Computed values

triclinic BiBeRuO₅ (space group P1̄, no. 2) by DFT-r2SCAN -> volume of the unit cell 181.4 Å³, number of atoms in the cell 16
W6PtAl (space group Pm-3) by AM05 -> volume of the unit cell (8 atoms) 120.9 Å³